crystal  case  method  net spin moment (charge +2) [μB]
wurtzite GaN  pair made of a Si-for-Ga substitution and a Si-for-Ga substitution (SiGa–SiGa)  hybrid DFT (HSE06)  0